Computed values

| Crystal | Space group | System | Theory | Remark | Formation energy [eV] |
|---|---|---|---|---|---|
| orthorhombic Sn$_2$Ni$_3$Pd$_3$ | Pmmm, orthorhombic | neutral palladium monovacancy (next to 6 Ni, 2 Pd and 4 Sn), pure-element reservoirs, 32-atom supercell | r2SCAN+rVV10 | - | 1.60 |
| W2IrCo | P4/mmm | neutral Co-on-Ir antisite, 32-atom cell, from the pure elements | HSE | doubtful: it includes the strain energy of another functional's geometry | 1.87 |
| Ba6PN2 | P-1 | neutral O interstitial, 36-atom cell, from the pure elements | MACE-MPA-0 (machine-learned potential) | doubtful: it relaxed to a cell whose proportions differ from the given one's by over 8% | -4.61 |
| cubic ZnRhZrMg | F-43m, cubic | neutral zirconium-on-zinc antisite, pure-element reservoirs, 32-atom supercell | GGA-PBEsol | - | 0.83 |